Computed values

Crystal	Symmetry	System	Functional	Relative change in ρ at one-tenth of the assumed scattering rate [%]
ThMn3NiP12	R-3	double counting: fixed, bands: r2scan, kelvin: 600	r²SCAN+DMFT at 600 K with a fixed double counting	56